intermetallic Sr$_2$RhAl$_3$ (P6$_3$/mmc, #194) | r2SCAN | imaginary dielectric function ε$_2$ (interband only) at 0.5 eV: 43 | imaginary dielectric function ε$_2$ (interband only) at 0.75 eV: 31 | imaginary dielectric function ε$_2$ (interband only) at 1 eV: 25 | imaginary dielectric function ε$_2$ (interband only) at 1.25 eV: 18 | imaginary dielectric function ε$_2$ (interband only) at 1.5 eV: 16 | imaginary dielectric function ε$_2$ (interband only) at 2 eV: 17
intermetallic PdAu$_2$Bi$_4$ (C2/m, #12) | r2SCAN+rVV10 | imaginary dielectric function ε$_2$ (interband only) at 0.5 eV: 119 | imaginary dielectric function ε$_2$ (interband only) at 0.75 eV: 81 | imaginary dielectric function ε$_2$ (interband only) at 1 eV: 54 | imaginary dielectric function ε$_2$ (interband only) at 1.25 eV: 38 | imaginary dielectric function ε$_2$ (interband only) at 1.5 eV: 29 | imaginary dielectric function ε$_2$ (interband only) at 2 eV: 16
CoCuSb$_2$ (cobalt copper antimonide) (P$\bar{3}$m1, #164) | r2SCAN | imaginary dielectric function ε$_2$ (interband only) at 3 eV: 15 | imaginary dielectric function ε$_2$ (interband only) at 5 eV: 8.5
MgPt$_6$Ge (magnesium platinum germanide) (P4/mmm, #123) | r2SCAN | imaginary dielectric function ε$_2$ (interband only) at 0.5 eV: 10 | imaginary dielectric function ε$_2$ (interband only) at 0.75 eV: 22 | imaginary dielectric function ε$_2$ (interband only) at 1 eV: 27 | imaginary dielectric function ε$_2$ (interband only) at 1.25 eV: 29 | imaginary dielectric function ε$_2$ (interband only) at 1.5 eV: 32 | imaginary dielectric function ε$_2$ (interband only) at 2 eV: 36
intermetallic TiAgIn$_2$ (P4/mmm, #123) | r2SCAN | imaginary dielectric function ε$_2$ (interband only) at 3 eV: 19 | imaginary dielectric function ε$_2$ (interband only) at 5 eV: 8.3
Hf$_2$Rh$_4$Pd$_2$B (hafnium rhodium palladium boride) (I4/mmm, #139) | r2SCAN | imaginary dielectric function ε$_2$ (interband only) at 0.5 eV: 22 | imaginary dielectric function ε$_2$ (interband only) at 0.75 eV: 26 | imaginary dielectric function ε$_2$ (interband only) at 1 eV: 13 | imaginary dielectric function ε$_2$ (interband only) at 1.25 eV: 13 | imaginary dielectric function ε$_2$ (interband only) at 1.5 eV: 25 | imaginary dielectric function ε$_2$ (interband only) at 2 eV: 30
intermetallic SrZn$_2$Bi$_2$ (P$\bar{3}$m1, #164) | r2SCAN+rVV10 | imaginary dielectric function ε$_2$ (interband only) at 0.5 eV: 4.8 | imaginary dielectric function ε$_2$ (interband only) at 0.75 eV: 3.2 | imaginary dielectric function ε$_2$ (interband only) at 1 eV: 3.2 | imaginary dielectric function ε$_2$ (interband only) at 1.25 eV: 5.7 | imaginary dielectric function ε$_2$ (interband only) at 1.5 eV: 7.4 | imaginary dielectric function ε$_2$ (interband only) at 2 eV: 12
intermetallic CaMg$_4$Zn$_2$ (Cmmm, #65) | r2SCAN | imaginary dielectric function ε$_2$ (interband only) at 0.5 eV: 77 | imaginary dielectric function ε$_2$ (interband only) at 0.75 eV: 47 | imaginary dielectric function ε$_2$ (interband only) at 1 eV: 30 | imaginary dielectric function ε$_2$ (interband only) at 1.25 eV: 22 | imaginary dielectric function ε$_2$ (interband only) at 1.5 eV: 15 | imaginary dielectric function ε$_2$ (interband only) at 2 eV: 12
Th2SbN2 (I4/mmm) | r2SCAN | imaginary dielectric function ε$_2$ (interband only) at 3 eV: 4.9 | imaginary dielectric function ε$_2$ (interband only) at 5 eV: 9.6
intermetallic Ta$_3$Au$_2$ (I4/mmm, #139) | r2SCAN | imaginary dielectric function ε$_2$ (interband only) at 3 eV: 21 | imaginary dielectric function ε$_2$ (interband only) at 5 eV: 12
Pd$_3$PtGe (palladium platinum germanide) (C2/m, #12) | r2SCAN | imaginary dielectric function ε$_2$ (interband only) at 3 eV: 12 | imaginary dielectric function ε$_2$ (interband only) at 5 eV: 6.1
intermetallic Rh$_6$CuIn$_5$ (Cmmm, #65) | r2SCAN | imaginary dielectric function ε$_2$ (interband only) at 0.5 eV: 30 | imaginary dielectric function ε$_2$ (interband only) at 0.75 eV: 24 | imaginary dielectric function ε$_2$ (interband only) at 1 eV: 26 | imaginary dielectric function ε$_2$ (interband only) at 1.25 eV: 25 | imaginary dielectric function ε$_2$ (interband only) at 1.5 eV: 22 | imaginary dielectric function ε$_2$ (interband only) at 2 eV: 20
CaLa2MgO (P4/mmm) | r2SCAN+rVV10 | imaginary dielectric function ε$_2$ (interband only) at 0.5 eV: 48 | imaginary dielectric function ε$_2$ (interband only) at 0.75 eV: 28 | imaginary dielectric function ε$_2$ (interband only) at 1 eV: 19 | imaginary dielectric function ε$_2$ (interband only) at 1.25 eV: 23 | imaginary dielectric function ε$_2$ (interband only) at 1.5 eV: 21 | imaginary dielectric function ε$_2$ (interband only) at 2 eV: 13
Ag4SeF3 (I4/mmm) | r2SCAN | imaginary dielectric function ε$_2$ (interband only) at 0.5 eV: 4.0 | imaginary dielectric function ε$_2$ (interband only) at 0.75 eV: 0.66 | imaginary dielectric function ε$_2$ (interband only) at 1 eV: 0.13 | imaginary dielectric function ε$_2$ (interband only) at 1.25 eV: 3.3 | imaginary dielectric function ε$_2$ (interband only) at 1.5 eV: 6.5 | imaginary dielectric function ε$_2$ (interband only) at 2 eV: 1.2
Y$_3$RhIr$_2$Ga$_2$Sn (Amm2, #38) | r2SCAN | imaginary dielectric function ε$_2$ (interband only) at 0.5 eV: 66 | imaginary dielectric function ε$_2$ (interband only) at 0.75 eV: 55 | imaginary dielectric function ε$_2$ (interband only) at 1 eV: 36 | imaginary dielectric function ε$_2$ (interband only) at 1.25 eV: 26 | imaginary dielectric function ε$_2$ (interband only) at 1.5 eV: 21 | imaginary dielectric function ε$_2$ (interband only) at 2 eV: 13
NiZr$_6$N$_4$ (nickel zirconium nitride) (Cmcm, #63) | r2SCAN | imaginary dielectric function ε$_2$ (interband only) at 3 eV: 8.4 | imaginary dielectric function ε$_2$ (interband only) at 5 eV: 7.2